Calculated properties

Task: estimate the r2SCAN result for tetragonal ScNi₂Cu [P4/mmm, tetragonal].
Answer: (Vxx − Vyy)/Vzz at the Cu site 0.00, magnitude of the Cu quadrupole coupling constant 12.1 MHz and highest ν_NQR(Cu) 6.07 MHz